{"formula": "MgZnAl2Sb2Te2", "sg": "Pmn21, #31", "xc": "MPB, on r2SCAN with the gap of HSE06", "smallest distance between the centers of two waveguides for 633 nm light [nm]": 514}